Simulation summary

tetragonal TlInSe2 (I4/mcm, #140)
functional: HSE06+D3
unit cell volume (16 atoms): 425.0 Å³

hexagonal Ga2AlSb3 (P63mc, #186)
functional: PBE+D3(BJ)
volume of the conventional unit cell: 350.8 Å³
number of formula units Z: 2

monoclinic CsRbSnBr3I3 (C2, #5)
functional: PET-OMAD-S (machine-learned potential)
cell volume V (18 atoms): 694.6 Å³
volume per atom: 38.59 Å³

rhombohedral InGaP2 (R-3m, #166)
functional: GGA-PBE
volume of the unit cell (hexagonal axes): 230.4 Å³
number of formula units Z: 3
volume per atom: 19.20 Å³

Mg3ZnO4 (Cm)
functional: r²SCAN
volume of the conventional unit cell (16 atoms): 188.8 Å³
volume per atom: 11.80 Å³

monoclinic ThZr5Ni2 (P21/m, #11)
functional: r²SCAN
cell volume V (Z = 2): 338.4 Å³

tetragonal Sc5In4Ge (P4/mmm, #123)
functional: GGA-PBEsol
cell volume: 209.0 Å³
number of formula units Z: 1

PbSbF7 (P21/c)
functional: r²SCAN
volume of the conventional unit cell (36 atoms): 553.7 Å³

Sr2Cu2IrO5 (C2/m)
functional: r²SCAN
unit-cell volume (Z = 16): 2066 Å³
volume per atom: 12.91 Å³

rhombohedral MgGe3Te4 (R3m, #160)
functional: r²SCAN
cell volume (hexagonal axes, Z = 3): 656.4 Å³

orthorhombic ScFeB4 (Pbam, #55)
functional: r²SCAN
unit cell volume (Z = 4): 205.4 Å³

hexagonal Y3AuAl3Si2 (P-62m, #189)
functional: r²SCAN
unit-cell volume (9 atoms): 177.8 Å³
volume per atom: 19.76 Å³

rhombohedral Hf3Si2N6 (R-3m, #166)
functional: r²SCAN
cell volume V (hexagonal axes, 33 atoms): 372.2 Å³
volume per atom: 11.28 Å³

LuPt2Al2 (P4/nmm)
functional: r²SCAN
cell volume V: 177.6 Å³
number of formula units Z: 2
volume per atom: 17.76 Å³

Sr2LuSbO6 (I4/m)
functional: r²SCANh
volume of the conventional unit cell (Z = 2): 273.0 Å³

MnOs (I41/amd)
functional: r²SCAN
volume of the conventional unit cell (Z = 4): 107.3 Å³

monoclinic Sr2RhHfO6 (P21/c, #14)
functional: r²SCAN
unit cell volume (Z = 2): 256.2 Å³

monoclinic Ca3EuGe2As4 (Cm, #8)
functional: MACE-MPA-0 (machine-learned potential)
conventional cell volume: 499.6 Å³
number of atoms in the cell: 20

tetragonal MgSc2Ir (P4/mmm, #123)
functional: r²SCAN+SOC
unit-cell volume (Z = 1): 81.81 Å³
volume per atom: 20.45 Å³

monoclinic Na4GaVN4 (C2, #5)
functional: r²SCAN
cell volume (Z = 2): 269.8 Å³

monoclinic ordered Ta0.5Nb2.5CN2 (C2/m, #12)
functional: r²SCAN
unit cell volume (24 atoms): 262.4 Å³

monoclinic CaAcTcN4 (P21/m, #11)
functional: r²SCAN
unit cell volume (14 atoms): 231.8 Å³
volume per atom: 16.56 Å³

tetragonal BaLa3Sb2 (P4/nmm, #129)
functional: r²SCAN+rVV10
volume of the conventional unit cell: 420.6 Å³
number of formula units Z: 2
volume per atom: 35.05 Å³

WRuNi2 (I-4m2)
functional: LDA
unit cell volume (Z = 2): 97.03 Å³
volume per atom: 12.13 Å³

orthorhombic CsThBrCl3F (Pnma, #62)
functional: r²SCAN+rVV10
volume of the unit cell: 1022 Å³
number of atoms in the cell: 28
volume per atom: 36.51 Å³

rhombohedral K4PtH6 (R-3m, #166)
functional: r²SCAN
unit-cell volume (hexagonal axes, Z = 3): 870.2 Å³

tetragonal ScTaO4 (I-4m2, #119)
functional: r²SCAN
unit cell volume (12 atoms): 158.9 Å³
volume per atom: 13.25 Å³

tetragonal ScIr2Ga7 (I4/mmm, #139)
functional: r²SCAN
cell volume V (20 atoms): 340.6 Å³

Tl-2212 (Tl2Ba2CaCu2O8)
functional: optB88-vdW
volume of the conventional unit cell: 448.5 Å³
number of formula units Z: 2

CuAg3O2 (C2/m)
functional: PET-OMat-S (machine-learned potential)
volume of the unit cell: 184.8 Å³
number of formula units Z: 2
volume per atom: 15.40 Å³

tetragonal Al2GeSe (I-42d, #122)
functional: GGA-PBEsol
volume of the unit cell (16 atoms): 378.0 Å³

monoclinic InNbO3 (P2/c, #13)
functional: GGA-PBEsol
unit cell volume (Z = 8): 656.0 Å³